Simulation summary

Task: estimate the r2SCAN+rVV10 result for Y5Sn2Sb2 (space group Cmce).
Answer: energy above the convex hull 11 meV/atom, crystal binding energy relative to isolated atoms 4.92 eV/atom, DOS(EF) 0.58 per eV per atom, bare linear specific-heat coefficient γb 12.33 mJ/(mol K²), mass density 6.07 g/cm³ and ΔHf (incl. SOC) -1.118 eV/atom

Task: estimate the PBEsol+DMFT result for Ni6In2Sn3Sb (space group Pmm2).
Answer: electronic specific-heat coefficient γ 17.80 mJ/(mol K²)